Simulation summary

[r2SCAN+rVV10] C₈H₆N₂ [P2₁2₁2₁, orthorhombic]: ΔHf = 0.05 eV per atom
[PBEsol] Cd₂SnSiP₄ [I-4, tetragonal]: ΔHf = -0.14 eV per atom
[r2SCAN+rVV10] C10H14N4O2 [Cc]: ΔHf = -0.15 eV per atom
[r²SCAN] LaRhPdSbAs [P4/nmm]: ΔHf = -1.07 eV per atom
[r2SCAN+rVV10] Tl3TbEr2Se6 [C2/m]: ΔHf = -1.60 eV per atom
[PBEsol] altaite (lead(II) telluride): ΔHf = -0.37 eV per atom; vs experiment: formation enthalpy -73.2 kJ/mol, or -0.379 eV/atom (B1, 298 K)
[r2SCAN+rVV10] Bi₂InTe₃ [P2/m, monoclinic]: ΔHf = -0.27 eV per atom
[PET-MAD-S 1.6 (machine-learned potential)] Hg₃CdSe₂Te₂ [R3m, rhombohedral]: ΔHf = -0.34 eV per atom
[BEEF-vdW] Co2Sn3 [P63/mmc] (remark: doubtful: it includes the strain energy of another functional's geometry): ΔHf = 0.05 eV per atom
[r²SCAN] SrCaHgPb [F-43m]: ΔHf = -0.71 eV per atom
[r²SCAN] MoRh [P4/mmm, tetragonal]: ΔHf = -0.19 eV per atom
[r²SCAN] FeMnPtAu₅ [Pmm2, orthorhombic]: ΔHf = -0.08 eV per atom